Computed values

When CdZnSnGeO6 (R3) is calculated with HSE06 (remark: doubtful: it includes the strain energy of another functional's geometry), the energy of mixing from CdZnSn2O6 and CdZnGe2O6 in the R3 structure is 15.11 meV/atom.